Compound & Symmetry & System & Theory & Surface IP [eV] \\
\hline
ordered Ba$_{0.5}$Sr$_{0.5}$Te$_{0.5}$Se$_{0.5}$ (10-14) surface & R3m & top layer BaSe, then SrTe, from the bulk band edges & r2SCAN+rVV10 & 4.5 \\
Sr3CoNb2O9 & C2/m & (201) surface, ending in Sr3O3 over CoNb2O6, from the bulk band edges & r2SCAN+U & 3.7 \\
NaZn$_2$GaSe$_4$ (sodium zinc gallium selenide) & I-42m & (101) slab & r2SCAN+rVV10 & 5.4 \\
Tl$_3$PS$_4$ (thallium tetrathiophosphate) & Pnma & (011) slab, top layer S, then S, from the bulk band edges & HSE06 & 5.8 \\